{"compound": "KBaAsO4(100)", "space_group": "Pnma", "system": "terminated by K over O, 2 O, As and BaO", "method": "r2SCAN", "outward relaxation of surface K atoms relative to the slab center [angstrom]": 0.34}
{"compound": "Cu2TeS3", "space_group": "Cc", "method": "r2SCAN", "effective longitudinal optical phonon frequency [meV]": 23}
{"compound": "ScAl3 (110)/ZnSe (110) contact", "method": "r2SCAN+rVV10 with HSE06 band edges", "remark": "this method failed a lab check: a barrier's change between two metals on one substrate", "φBn [eV]": 0.86, "φBp [eV]": 1.48}
{"compound": "hexagonal GdInO3", "method": "HSE06", "theoretical direct band gap [eV]": 3.67}
{"compound": "intermetallic HfAuAl", "space_group": "F-43m", "method": "PBEsol on HSE06 bands+SOC", "spherically averaged electron mobility μn (300 K) [cm² V⁻¹ s⁻¹]": 367.2, "electron mobility at 300 K averaged over directions in the strained plane [cm² V⁻¹ s⁻¹]": 367.2, "electron mobility μe normal to the strain plane at 300 K [cm² V⁻¹ s⁻¹]": 367.2}
{"compound": "lithium cerium yttrium selenide (Li4Ce3YSe8)", "space_group": "R-3m", "method": "r2SCAN shifted to the HSE06 gap", "refractive index for 589 nm light polarised normal to the c axis": 2.44, "RI at 589 nm (along c)": 2.32}
{"compound": "C2H14CuF8N2O4V2", "space_group": "P-1", "method": "HSE06", "theoretical energy gap [eV]": 3.45}
{"compound": "SrRh4Sn2", "space_group": "P42/mnm", "method": "r2SCAN", "optical reflectivity R at 450 nm [%]": 59, "optical reflectivity R at 550 nm [%]": 58, "optical reflectivity R at 633 nm [%]": 58, "optical reflectivity R at 650 nm [%]": 59}
{"compound": "orthorhombic Ca2Si", "system": "Ni on the Ca site (NiCa), site 4c at 0.15 0.25 0.58, in the growth that favours it most", "method": "r2SCAN with HSE06 band edges", "defect formation energy at mid-gap [eV]": 2.00}
{"compound": "intermetallic Ir4Ga3Al", "space_group": "P4/mmm", "method": "r2SCAN", "density [g/cm³]": 15.18, "energy above the lowest-energy combination of other phases [meV per atom]": 11, "cohesive energy per atom [eV atom⁻¹]": 5.65, "density of states at the Fermi level [per eV per atom]": 0.25}
{"compound": "gadolinium uranium sulfide (Gd2US5)", "space_group": "Pnma", "method": "r2SCAN", "site-resolved magnetic moment (U) [Bohr magnetons]": 1.85}
{"compound": "intermetallic Ni2PdAl3", "space_group": "P4/mmm", "method": "r2SCAN", "single-crystal elastic constant C11 [GPa]": 232, "single-crystal elastic constant C12 [GPa]": 141, "single-crystal elastic constant C13 [GPa]": 153, "single-crystal elastic constant C33 [GPa]": 219, "single-crystal elastic constant C44 [GPa]": 115, "single-crystal elastic constant C66 [GPa]": 113}
{"compound": "Zn2SnSiAs4", "space_group": "I-42m", "system": "electrons", "method": "HSE06+SOC", "thermopower at 900 K for a doping level of 1e+18 cm⁻³ [μV K⁻¹]": -419, "thermopower at 900 K for a doping level of 1e+19 cm⁻³ [μV K⁻¹]": -310, "thermopower at 900 K for a doping level of 1e+20 cm⁻³ [μV K⁻¹]": -145}
{"compound": "cesium potassium gallium iodide (Cs3KGaI5)", "space_group": "P1", "method": "r2SCAN", "heat of formation [eV atom⁻¹]": -1.56}
{"compound": "yttrium scandium nitride (Y5ScN6)", "space_group": "C2/m", "method": "HSE06+SOC", "undoped thermopower S at 600 K with relaxation time inversely proportional to the DOS [μV K⁻¹]": -599, "undoped thermopower S at 900 K with relaxation time inversely proportional to the DOS [μV K⁻¹]": -444}
{"compound": "La2NiGeO6", "space_group": "C2/m", "system": "neutral Li interstitial, 30-atom cell, from the pure elements", "method": "PBEsol", "remark": "not the ground state", "energy of formation [eV]": 1.55}
{"compound": "intermetallic Cr2CoIr5", "space_group": "Amm2", "method": "r2SCAN", "DOS(EF) [per eV per atom]": 0.76}
{"compound": "interface of Al0.875In0.125As with AlSb0.125As0.875, (001) orientation, at the in-plane lattice constant of InP", "method": "HSE06+SOC", "CBO (AlSb0.125As0.875 relative to Al0.875In0.125As) [eV]": -0.041, "VBO (Al0.875In0.125As relative to AlSb0.125As0.875) [eV]": -0.102, "theoretical band gap Eg of Al0.875In0.125As [eV]": 1.679, "theoretical band gap Eg of AlSb0.125As0.875 [eV]": 1.537}
{"compound": "intermetallic BaScMgSn2", "space_group": "I-4m2", "method": "r2SCAN", "wavelength of the dip in R(λ) [nm]": 550, "reflectivity at the dip [%]": 41}
{"compound": "intermetallic BaPtSn4", "space_group": "Cmcm", "method": "r2SCAN", "real permittivity ε′ at 633 nm": -11, "ε″(633 nm)": 22}
{"compound": "RbP3O8", "space_group": "P-3", "method": "r2SCAN shifted to the HSE06 gap", "direct absorption edge (α = 1 μm⁻¹) [eV]": 7.95, "theoretical offset of the absorption onset above the band gap [eV]": 0.72, "direct absorption edge (α = 10 μm⁻¹) [eV]": 8.25, "589 nm absorption coefficient due to k-conserving transitions [per μm]": 0.00, "limiting efficiency of a 0.5-micrometre-thick solar cell based on the direct absorption spectrum [%]": 0.0}
{"compound": "VCr2", "space_group": "Cmcm", "method": "r2SCAN", "plasma frequency ωp [eV]": 4.60, "RMS Fermi velocity [×10⁵ m/s]": 3.94, "product of resistivity and mean free path [×10⁻¹⁶ Ω m²]": 10.3, "min. plasma freq. [eV]": 3.28, "maximum plasma frequency [eV]": 5.40, "product of resistivity and electron mean free path along the most favourable axis [×10⁻¹⁶ Ω m²]": 7.10}
{"compound": "Zn2SeS", "space_group": "R3m", "system": "at 300 K", "method": "r2SCAN", "median free path of the heat carriers [nm]": 240, "median velocity of the phonons responsible for heat conduction [km/s]": 2.6, "median heat-carrier lifetime [ps]": 86}
{"compound": "cesium rubidium zinc fluoride (Cs2RbZnF6)", "space_group": "Fm-3m", "method": "r2SCAN", "Im ε_inter at ħω = 3 eV": 0.31, "Im ε_inter at ħω = 5 eV": 0.00}